{"compound": "cesium manganese tin telluride Cs2MnSnTe4", "space_group": "#70", "method": "r²SCAN+rVV10", "unit cell volume (Z = 8) [Å³]": 2626}
{"compound": "Th-Rh-Cd compound ThRh2Cd", "space_group": "#123", "method": "r²SCAN", "unit cell volume [Å³]": 75.92, "number of formula units Z": 1, "volume per atom [Å³]": 18.98}
{"compound": "Y3GeTe2", "space_group": "#164", "method": "rMS-RPBEl", "unit cell volume [Å³]": 170.8, "number of atoms in the cell": 6}
{"compound": "Mn-Fe-Co-Ni compound MnFeCo3Ni3", "space_group": "#25", "method": "PET-OMat-S (machine-learned potential)", "unit cell volume (Z = 1) [Å³]": 88.79, "volume per atom [Å³]": 11.10}
{"compound": "HfZrSe2Te2", "space_group": "#187", "method": "BEEF-vdW", "unit cell volume [Å³]": 182.6, "number of formula units Z": 1}
{"compound": "Re-Ni-Os compound Re2NiOs", "space_group": "#40", "method": "r²SCAN", "unit cell volume (16 atoms) [Å³]": 214.6, "volume per atom [Å³]": 13.41}
{"compound": "ceria (CeO2)", "space_group": "Fm-3m", "method": "SOGGA", "unit cell volume (Z = 4) [Å³]": 156.0}
{"compound": "cerium osmium phosphide CeOs4P3", "space_group": "#123", "method": "r²SCAN", "unit cell volume [Å³]": 124.6, "number of formula units Z": 1}
{"compound": "Sr2SeTe", "space_group": "#129", "method": "GGA-PBEsol", "unit cell volume [Å³]": 305.3, "number of formula units Z": 2}
{"compound": "ZrGe2SiO8", "space_group": "#65", "method": "rigid-ion Morse (force field)", "unit cell volume (24 atoms) [Å³]": 239.3, "volume per atom [Å³]": 9.970}
{"compound": "vanadium sulfide VS2", "space_group": "#227", "method": "MACE-MPA-0 (machine-learned potential)", "unit cell volume [Å³]": 844.6, "number of formula units Z": 16}
{"compound": "NbSiO3N", "space_group": "#46", "method": "HSE", "unit cell volume [Å³]": 246.0, "number of formula units Z": 4}
{"compound": "HfTaCSi", "space_group": "#160", "method": "GGA-PBEsol", "unit cell volume (hexagonal axes) [Å³]": 173.3, "number of formula units Z": 3, "volume per atom [Å³]": 14.44}
{"compound": "Pt-Au compound PtAu", "space_group": "#186", "method": "r²SCAN", "unit cell volume [Å³]": 130.7, "number of atoms in the cell": 8, "volume per atom [Å³]": 16.34}
{"compound": "TaW4MoC6", "space_group": "P3m1", "method": "r²SCAN", "unit cell volume [Å³]": 153.8, "number of formula units Z": 1}
{"compound": "Ni-Ga-Sn compound NiGaSn", "space_group": "#216", "method": "r²SCAN", "unit cell volume (12 atoms) [Å³]": 206.6, "volume per atom [Å³]": 17.22}